First-principles data

When Zn3Sb2 (#224) is calculated with PET-OMat-S (machine-learned potential), the unit-cell volume (Z = 2) is 263.4 Å³ and the volume per atom is 26.34 Å³. When LiAlSe2 (#115) is calculated with DFT-HSE06, the unit cell volume is 91.36 Å³ and the number of atoms in the cell is 4. We ran DFT-r2SCAN on Ga2B4N3P3 (#21) and found that its cell volume V (Z = 2) is 251.5 Å³ and its volume per atom is 10.48 Å³. When HfN (P63/mmc) is calculated with DFT (LDA), the conventional cell volume is 46.32 Å³, the number of formula units Z is 2 and the volume per atom is 11.58 Å³. When Pd3Au3Zn2Al4 (#1) is calculated with DFT-r2SCAN, the cell volume V (12 atoms) is 181.3 Å³. We ran DFT-PBEsol on ordered W0.5Mo0.5N (#156) and found that its volume of the conventional unit cell (8 atoms) is 79.28 Å³. When AlAs is calculated with DFT-r2SCAN, the volume of the conventional unit cell is 182.9 Å³ and the number of formula units Z is 4. We ran r2SCAN+D4 on ordered CuBr0.5Cl0.5 (#115) and found that its volume of the unit cell (4 atoms) is 82.20 Å³. We ran HSEsol on In4Te3 (#58) and found that its cell volume V is 876.1 Å³, its number of atoms in the cell is 28 and its volume per atom is 31.29 Å³. We ran PET-MAD-S 1.6 (machine-learned potential) on Cu2InAlSe2S2 (#1) and found that its cell volume (8 atoms) is 170.6 Å³. We ran DFT-PBEsol on SnGeC8 (#8) and found that its volume of the unit cell is 168.0 Å³ and its number of formula units Z is 2. When Sc2AlO4 (#227) is calculated with DFT-r2SCAN, the volume of the conventional unit cell (56 atoms) is 623.8 Å³. When Zr3NO (#148) is calculated with MS0, the conventional cell volume (hexagonal axes, 30 atoms) is 431.9 Å³. We ran DFT-r2SCAN on Cu2CoSe3 (#59) and found that its cell volume V is 209.4 Å³, its number of formula units Z is 2 and its volume per atom is 17.45 Å³. When CaTc2Zn3 (#191) is calculated with DFT-PBEsol, the cell volume V (Z = 1) is 98.94 Å³. We ran rev-vdW-DF2 on In2Ga4SeS5 (#8) and found that its cell volume (24 atoms) is 575.8 Å³ and its volume per atom is 23.99 Å³.